Calculated properties

Within r2SCAN, Ni12Mg2P7 (P-3) is found to have a volume of 11.8 Å³/atom. Electron carriers in Ba2TeSe (R-3m) was studied in r²SCAN with spin–orbit coupling, where its highest power factor over relaxation time (300 K) equals 10 ×10¹⁰ W/(m K² s), its highest power factor over relaxation time (600 K) equals 29 ×10¹⁰ W/(m K² s) and its highest power factor over relaxation time (900 K) equals 52 ×10¹⁰ W/(m K² s). SnAuBa2 (P4/mmm) was studied in r2SCAN, where its mean Bader basin volume (Ba) equals 28.6 Å³, its mean Bader basin volume (Au) equals 37.2 Å³ and its mean Bader basin volume (Sn) equals 44.6 Å³. Holes in Ga2SiS (I-42d) was studied in r²SCAN with spin–orbit coupling, where its Seebeck coefficient at 300 K (doping 1e+18 per cm³) equals 648 μV/K, its Seebeck coefficient at 300 K (doping 1e+19 per cm³) equals 451 μV/K, its Seebeck coefficient at 300 K (doping 1e+20 per cm³) equals 259 μV/K and its Seebeck coefficient at 300 K (doping 1e+21 per cm³) equals 88 μV/K. Within r2SCAN, CoNi14As (Amm2) is found to have a site moments (Co) of 1.76 μB. CdBiLiF6 (P-31c) was studied in r²SCAN shifted to the HSE06 gap with spin–orbit coupling, where its onset of direct absorption at 1 per μm equals 5.25 eV, its theoretical onset above band gap equals 0.19 eV, its onset of direct absorption at 10 per μm equals 5.37 eV, its direct absorption at 589 nm equals 0.00 per μm and its efficiency of an ideal solar cell 0.5 μm thick by direct absorption equals 0.0 %. Interstitial Cl in 2H-MoS2 (P63/mmc) was studied in the study of a defect in HSE06 (with r²SCAN+rVV10's lattice and size correction), where its defect's acceptor level by HSE06, above the valence-band top equals 0.57 eV and its defect's deepest level by HSE06, from the nearer band edge equals 0.57 eV. Al6ScInN8 (P3m1) was studied in PBEsol, where its lowest optical phonon at the zone centre (negative if imaginary) equals 54.50 cm⁻¹, its mean electronic relative permittivity equals 5.300, its mean lattice thermal conductivity at 300 K equals 63.98 W/(m K), its lattice thermal conductivity across the c axis at 300 K equals 89.10 W/(m K), its mean lattice thermal conductivity at 300 K with a single isotope of each element equals 64.10 W/(m K) and its long-wavelength refractive index (mean over directions) equals 2.302. Within r²SCAN with HSE06 band edges, a lithium dopant on a calcium site in CaSc2O4 (calcium scandium oxide) (Fd-3m) is found to have a transition level above valence band (0/-1) of 1.05 eV and a transition level below conduction band (0/-1) of 4.52 eV. BeSiAs2 (Amm2) was studied in MS1, where its hole mass (harmonic mean over directions) equals 0.353 m_e. PdSe6Br2 (P-1) (T = 300 K) was studied in r²SCAN+rVV10, where its cubic forces at classical thermal displacements percent of harmonic equals 19, its four phonon percent of heat carrying phonons scattering equals 11 and its tunnelling percent of conductivity equals 6. AgSb (Amm2) was studied in r2SCAN, where its density of states within about 0.2 eV of the Fermi level equals 0.461 states/eV per atom. Within r²SCAN+rVV10 with HSE06 band edges, a potassium vacancy in GaNa3K6Sb4 (P6_3/mmc) (remark: further charges may be stable) is found to have a unpaired electrons (charge 0) of 1 and a unpaired electrons (charge -1) of 0.00. Within r2SCAN, InAsO3 (R3m) is found to have a vibrational free energy (50 K) of 63 meV/atom, a vibrational free energy (100 K) of 60 meV/atom, a vibrational free energy (200 K) of 48 meV/atom, a vibrational free energy (298 K) of 29 meV/atom, a vibrational free energy (600 K) of -68 meV/atom and a vibrational free energy (1000 K) of -252 meV/atom. AuKH2 (R-3m) was studied in PET-MAD-S 1.6 (machine-learned potential) (remark: doubtful: it relaxed to a cell whose proportions differ from the given one's by over 8%), where its lowest optical phonon at the zone centre (negative if imaginary) equals 90.43 cm⁻¹. rhombohedral perovskite barium cerium oxide was studied in HSE06, where its theoretical least direct gap equals 4.13 eV. When BaCeO3 (Pnma) is measured, the optical gap is 3.1 eV (powder, onset of absorption edge, air-annealed, optical transmission).